Computed values

ZnSnS2 (space group #6)
functional: GGA-PBEsol
unit cell volume: 91.23 Å³
number of atoms in the cell: 4
volume per atom: 22.81 Å³

Tl4MoO5 (space group #82)
functional: r²SCAN
unit cell volume (Z = 2): 450.6 Å³

VNi3Se4 (space group #215)
functional: SG4
unit cell volume: 150.8 Å³
number of formula units Z: 1
volume per atom: 18.85 Å³

MnRhPt (space group #25)
functional: r²SCAN
unit cell volume: 344.4 Å³
number of atoms in the cell: 24

NbTi5O12 (space group #12)
functional: PET-MAD-S 1.6 (machine-learned potential)
unit cell volume: 383.2 Å³
number of formula units Z: 2

Zr2Sb (space group #139)
functional: PET-OMAD-S (machine-learned potential)
unit cell volume (Z = 4): 262.9 Å³

MgZnBeO3 (space group #36)
functional: r²SCAN
unit cell volume: 1253 Å³
number of atoms in the cell: 144

Cu3Pd3In2SnSb (space group #6)
functional: SevenNet-0 (machine-learned potential)
unit cell volume: 183.8 Å³
number of atoms in the cell: 10

Sn2SeS (space group #31)
functional: vdW-DF3-opt2
unit cell volume: 206.2 Å³
number of formula units Z: 2

Zr3MoCdAl2 (space group #47)
functional: r²SCAN
unit cell volume: 265.6 Å³
number of formula units Z: 2

Bi2Te3-type In2Te3
functional: rVV10
unit cell volume (hexagonal axes, 15 atoms): 483.1 Å³
volume per atom: 32.21 Å³

Cs2AgAu (space group #225)
functional: r²SCAN+rVV10
unit cell volume: 618.7 Å³
number of formula units Z: 4

Cs2CaCdBi2 (space group #115)
functional: r²SCAN
unit cell volume: 250.1 Å³
number of formula units Z: 1

NaSbF6 (space group #149)
functional: GGA-PBEsol
unit cell volume: 122.7 Å³
number of formula units Z: 1

Al2GaP2As (space group Cm)
functional: GGA-PBE
unit cell volume: 521.8 Å³
number of formula units Z: 4

Ga2SiGeO6 (space group P31m)
functional: TPSS
unit cell volume (10 atoms): 123.5 Å³
volume per atom: 12.35 Å³

rock-salt SrO (space group Fm-3m)
functional: rigid-ion Morse (force field)
unit cell volume (Z = 4): 136.2 Å³
volume per atom: 17.03 Å³

LiPd2AsO4 (space group #129)
functional: GGA-PBE
unit cell volume: 208.5 Å³
number of formula units Z: 2

Mn2FeMoO6 (space group P1)
functional: r²SCAN+U
unit cell volume (Z = 1): 111.5 Å³

RbAuBr4 (space group #15)
functional: r²SCAN+rVV10
unit cell volume (24 atoms): 782.4 Å³

CsRbAgBi (space group #40)
functional: optB88-vdW
unit cell volume (Z = 4): 657.4 Å³

MnBi2Te4 (space group #166)
functional: rev-vdW-DF2
unit cell volume (hexagonal axes, 21 atoms): 663.2 Å³

Ga2AlSb3 (space group I-4m2)
functional: PET-MAD-S 1.6+D3(BJ) (machine-learned potential)
unit cell volume: 343.7 Å³
number of formula units Z: 2
volume per atom: 28.64 Å³

TiNbSn2As2 (space group #99)
functional: r²SCAN
unit cell volume (6 atoms): 119.5 Å³